| Crystal | Space group | Theory | Result |
|---|---|---|---|
| orthorhombic TiAl5 | #65 | DFT-r2SCAN | Ti-3d N(E_F) per eV per Ti atom 1.56; Al-3p N(E_F) per eV per Al atom 0.30 |
| rhombohedral CaPd4ZnGa2 | #166 | DFT-r2SCAN | reflectivity for light of wavelength 450 nm 44 %; reflectivity for light of wavelength 550 nm 59 %; reflectivity for light of wavelength 633 nm 67 %; reflectivity for light of wavelength 650 nm 68 % |